| formula | symmetry | functional | cell volume V (hexagonal axes, Z = 3) [Å³] | volume per atom [Å³] |
|---|---|---|---|---|
| CdVN2 | R-3m | DFT (PBE) | 134.2 | 11.19 |